First-principles data

Compound & Symmetry & Method & Remark & Result \\
\hline
pyrite-type MgSe2 & Pa-3 & DFT (r2SCAN) & - & elastic constant (C11) 98.9 GPa; elastic constant (C12) 32.8 GPa; elastic constant (C44) 34.0 GPa \\
orthorhombic La$_4$Au$_3$Ge & Pmm2 & DFT (r2SCAN) & - & elastic constant (C11) 95.4 GPa; elastic constant (C12) 56.0 GPa; elastic constant (C13) 52.9 GPa; elastic constant (C22) 92.3 GPa; elastic constant (C23) 53.2 GPa; elastic constant (C33) 94.9 GPa \\
tetragonal MgAg$_2$ & I4/mmm & DFT (r2SCAN) & - & elastic constant (C11) 82.6 GPa; elastic constant (C12) 81.7 GPa; elastic constant (C13) 73.3 GPa; elastic constant (C33) 102 GPa; elastic constant (C44) 49.2 GPa; elastic constant (C66) 61.7 GPa \\
hydrodresserite (BaAl$_2$(CO$_3$)$_2$(OH)$_4$·3H$_2$O) & - & r²SCAN+rVV10 & - & elastic constant (C24) -5.4 GPa; elastic constant (C25) 1.6 GPa; elastic constant (C26) 3.7 GPa; elastic constant (C34) 1.8 GPa; elastic constant (C35) -0.7 GPa; elastic constant (C36) -7.6 GPa \\
orthorhombic Ti$_{12}$GaAl$_3$ & Pmmm & DFT (r2SCAN) & - & elastic constant (C11) 193 GPa; elastic constant (C12) 65.1 GPa; elastic constant (C13) 71.0 GPa; elastic constant (C22) 203 GPa; elastic constant (C23) 67.8 GPa; elastic constant (C33) 207 GPa \\
monoclinic Dy$_8$Rh$_5$C$_{12}$ & C2/m & DFT (r2SCAN) & - & elastic constant (C11) 256 GPa; elastic constant (C12) 61.2 GPa; elastic constant (C13) 111 GPa; elastic constant (C22) 189 GPa; elastic constant (C23) 66.4 GPa; elastic constant (C33) 209 GPa \\
Mn3Cr2V(PO4)6 & P1 & r²SCAN+U & - & elastic constant (C44) 50.7 GPa; elastic constant (C55) 45.4 GPa; elastic constant (C66) 50.9 GPa; elastic constant (C14) -8.9 GPa; elastic constant (C15) -5.0 GPa; elastic constant (C16) -3.6 GPa \\
monoclinic Pd$_6$PtIn & C2/m & DFT (r2SCAN) & - & elastic constant (C46) 3.8 GPa \\
PbSe & Cm & r²SCAN+rVV10 & - & elastic constant (C46) 5.3 GPa \\
C34H24N6O10Zn2 & P-1 & r²SCAN+rVV10 & - & elastic constant (C24) 8.9 GPa; elastic constant (C25) -0.6 GPa; elastic constant (C26) -0.4 GPa; elastic constant (C34) 17.4 GPa; elastic constant (C35) -2.8 GPa; elastic constant (C36) -3.8 GPa \\
YIrIn2 & Cmcm & DFT (r2SCAN) & - & elastic constant (C11) 146 GPa; elastic constant (C12) 84.2 GPa; elastic constant (C13) 101 GPa; elastic constant (C22) 142 GPa; elastic constant (C23) 81.2 GPa; elastic constant (C33) 119 GPa \\
monoclinic NbMoS$_4$ & Pm & r²SCAN+rVV10 & - & elastic constant (C44) 14.6 GPa; elastic constant (C55) 14.1 GPa; elastic constant (C66) 77.1 GPa; elastic constant (C15) -3.2 GPa; elastic constant (C25) 2.7 GPa; elastic constant (C35) 0.2 GPa \\
BaHo2ZnO5 & Pnma & DFT (r2SCAN) & - & elastic constant (C11) 256 GPa; elastic constant (C12) 75.3 GPa; elastic constant (C13) 104 GPa; elastic constant (C22) 313 GPa; elastic constant (C23) 73.2 GPa; elastic constant (C33) 225 GPa \\
orthorhombic Ba$_3$In$_{11}$ & Immm & DFT (r2SCAN) & - & elastic constant (C11) 62.1 GPa; elastic constant (C12) 32.1 GPa; elastic constant (C13) 25.3 GPa; elastic constant (C22) 51.7 GPa; elastic constant (C23) 26.9 GPa; elastic constant (C33) 55.4 GPa \\
orthorhombic Mg$_{14}$ZnBi & Amm2 & DFT (r2SCAN) & - & elastic constant (C44) 17.0 GPa; elastic constant (C55) 15.5 GPa; elastic constant (C66) 16.7 GPa \\
tetragonal V$_5$Cr$_4$Rh & P4/mmm & DFT (r2SCAN) & - & elastic constant (C11) 283 GPa; elastic constant (C12) 68.1 GPa; elastic constant (C13) 68.6 GPa; elastic constant (C33) 292 GPa; elastic constant (C44) 45.8 GPa; elastic constant (C66) 51.6 GPa \\
orthorhombic Sr$_6$Ag$_2$Zn & Fmmm & DFT (r2SCAN) & - & elastic constant (C44) 11.4 GPa; elastic constant (C55) 15.9 GPa; elastic constant (C66) 11.5 GPa \\
monoclinic Zr$_2$Pd$_4$Pt & C2/m & DFT (r2SCAN) & - & elastic constant (C11) 263 GPa; elastic constant (C12) 157 GPa; elastic constant (C13) 121 GPa; elastic constant (C22) 249 GPa; elastic constant (C23) 161 GPa; elastic constant (C33) 240 GPa \\
orthorhombic Ba$_2$RhIrN$_2$ & Pmmm & DFT (r2SCAN) & - & elastic constant (C44) 29.0 GPa; elastic constant (C55) 29.5 GPa; elastic constant (C66) 22.5 GPa \\
Ag2RhF5 & Cmcm & DFT (r2SCAN) & elastically unstable & elastic constant (C44) 12.3 GPa; elastic constant (C55) 5.3 GPa; elastic constant (C66) -15.4 GPa \\
antifluorite dilithium sulfide & - & DFT (r2SCAN) & - & elastic constant (C11) 88.2 GPa; elastic constant (C12) 19.5 GPa; elastic constant (C44) 35.9 GPa \\
tetragonal AgAlGeS$_4$ & I$\bar{4}$ & DFT (r2SCAN) & - & elastic constant (C16) -1.5 GPa \\
CrFe2Ni6 & Fmmm & DFT (r2SCAN) & - & elastic constant (C11) 249 GPa; elastic constant (C12) 146 GPa; elastic constant (C13) 162 GPa; elastic constant (C22) 254 GPa; elastic constant (C23) 154 GPa; elastic constant (C33) 284 GPa \\
rhombohedral K$_3$Cu$_3$P$_2$ & R$\bar{3}$m & DFT (r2SCAN) & - & elastic constant (C11) 49.1 GPa; elastic constant (C12) 13.6 GPa; elastic constant (C13) 22.4 GPa; elastic constant (C33) 58.5 GPa; elastic constant (C44) 17.1 GPa; elastic constant (C14) -11.5 GPa \\